Simulation summary

rhombohedral Sr₂Y₂P₃H in R-3m was studied in HSE06, where its cell volume V (hexagonal axes) equals 583.9 Å³ and its number of atoms in the cell equals 24.